r2SCAN meta-GGA gives CuInO<sub>3</sub> (copper indium oxide) in R3m a Drude plasma frequency of 1.61 eV, a v<sub>F</sub>,rms of 1.79 ×10⁵ m/s, an interconnect figure of merit ρλ of 35.0 ×10⁻¹⁶ Ω m², a smallest principal plasma frequency of 1.58 eV, a maximum plasma energy ħω_p of 1.66 eV and a product of resistivity and electron mean free path along the most favourable axis of 31.1 ×10⁻¹⁶ Ω m².

r2SCAN+U+rVV10 predicts that K2MnBr4 in P21/m has an electric field gradient V<sub>zz</sub> at Mn of 1.31 ×10²¹ V/m², an asymmetry parameter η of the Mn EFG tensor of 0.31, a size of the Mn NMR quadrupolar coupling C<sub>Q</sub> of 10.5 MHz and a max. NQR freq. (Mn) of 3.09 MHz.

r2SCAN meta-GGA gives double perovskite Sr<sub>2</sub>GdSbO<sub>6</sub> a splitting between the top valence band and the next same-spin band of 0.02 eV.

the study of a defect (r2SCAN+rVV10, against HSE06's band edges) gives the H<sub>i</sub> defect in ordered In<sub>0.125</sub>Al<sub>0.875</sub>Sb in Pmn2<sub>1</sub> a formation energy of the defect with the Fermi level at mid-gap, under growth conditions that favour it of 1.39 eV.

r2SCAN+rVV10 with HSE06 band edges predicts that TiPtGe (110) [F-43m] covered by lead (110) [Fm-3m] (remark: this method failed a lab check: a barrier's change between two metals on one substrate) has an n-type barrier height of 0.88 eV and a p-type barrier height of 0.62 eV.

r2SCAN meta-GGA predicts that the Ba-Ag-Zn compound Ba<sub>3</sub>Ag<sub>2</sub>Zn<sub>9</sub> in Immm has a perceptual lightness L* of 79, an a* value of 1, a CIELAB yellow-blue coordinate b* of 0.00 and a colour coordinate C* (CIELAB) of 1.

r2SCAN meta-GGA predicts that Nd2Te4O11 in C2/c has a G-modulus of 36.2 GPa, a Young modulus of 88.9 GPa, a negative ratio of transverse to axial strain of 0.23, a density of 6.15 g/cm^3, a hydrostatic bulk modulus of 49.5 GPa and a universal elastic anisotropy (A<sub>U</sub>) of 1.0.

r2SCAN+rVV10 gives Ca<sub>3</sub>BiSb (calcium bismuth antimonide) in Pmmn a distance to the convex hull of 23 meV/atom, a cohesive energy E<sub>c</sub> of 3.51 eV atom⁻¹, a density of 4.49 g/cm^3 and an E<sub>form</sub> (SOC) of -1.103 eV atom⁻¹.

SevenNet-0 (machine-learned potential) gives Hg$_2$Sb$_4$SiSn in I$\bar{4}$ a volume per atom of 34.1 Å^3/atom.

HSE06 hybrid DFT gives NaBaTbBr<sub>6</sub> (sodium barium terbium bromide) in P-31c (remark: 4f levels left out) a calculated band-gap energy of 5.64 eV.

r2SCAN+U predicts that MnSe<sub>3</sub>O<sub>9</sub> in Cc (remark: without LO-TO splitting) has a highest optical phonon frequency at Γ of 986 cm-1.

r2SCAN meta-GGA predicts that Cs<sub>12</sub>Pd<sub>5</sub>C<sub>10</sub> (cesium palladium carbide) in R-3 has a density of 4.86 g/cm^3, a decomposition energy (negative if stable) of 54 meV/atom, a cohesive energy E<sub>c</sub> of 3.88 eV atom⁻¹ and a density of states at the Fermi energy of 0.37 per eV per atom.